First-principles data

AgGdTlTe3 (No. 63) / r2SCAN+rVV10 / V/N 30.8 Å³ per atom
ErPrH2Cl4 (No. 187), Er vacancy, in equilibrium with the phases into which the crystal would decompose / r2SCAN+rVV10 with HSE06 band edges (remark: further charges may be stable) / formation energy (E_F = E_g/2) 4.58 eV
CuTe (No. 12) / r2SCAN meta-GGA / Cu 3d electron count per atom (filled states) 9.7 / DOS-weighted average of E − E_F over occupied Cu 3d states -2.85 eV / Te 5s electron count per atom (filled states) 1.9 / DOS-weighted average of E − E_F over occupied Te 5s states -11.50 eV / Te 5p electron count per atom (filled states) 4.4 / DOS-weighted average of E − E_F over occupied Te 5p states -3.17 eV
CuK2RbCs2Sb2 (No. 166), neutral Cu vacancy, 32-atom cell / revPBE0 (remark: doubtful) / computed largest energy gap near the Fermi level 1.333 eV / computed gap between the highest occupied and lowest unoccupied levels 1.333 eV
Al2Ba3N4 (No. 52) / r2SCAN meta-GGA / modulus of elasticity in shear 34.9 GPa / elastic modulus 91.9 GPa / Poisson's ratio ν 0.32 / D_calc 5.44 g/cm^3 / modulus of hydrostatic compression 83.0 GPa / A_U 0.98; vs experimental value: density 5.457 g/cm³ (orthorhombic, single crystal, calculated from lattice parameters)
C6H11AlCl2O (No. 2) / r2SCAN+rVV10 / valence-band separation E_v1 − E_v2 0.06 eV
Na3NpO4(OH)2·6H2O (No. 15) / r2SCAN+rVV10 / elastic constant C46 -0.3 GPa
Zn4Pd2Sr (No. 136) / r2SCAN meta-GGA / product of resistivity and electron mean free path along the least favourable axis 17.2 ×10⁻¹⁶ Ω m²
KTlCO3 (P-3m1) / HSE06 hybrid DFT / computed minimum direct band gap 3.81 eV / computed band gap including spin-orbit coupling 3.07 eV
Ga2Au2HfLa (No. 187) / r2SCAN meta-GGA / product of resistivity and electron mean free path along the least favourable axis 32.7 ×10⁻¹⁶ Ω m² / current spin polarisation P -4 %
Sn2Cu2Sr (No. 12) / WC / electronic density of states near the Fermi level (within about 0.2 eV) 0.409 states/eV per atom
P-3m1 La2O2Se(0001) on C2/m MgMoO4(110) / r2SCAN+rVV10 / work of separation 0.85 J/m² / shortest film–substrate distance 2.03 angstrom / interface dipole -0.61 eV